DFT results

r²SCAN run on Sr2Rh3As4 (P4mm) finished: hyperbolic spectral bandwidth Δ(ħω) = 0.12 eV, mean interband ε″ (800–2500 nm) = 30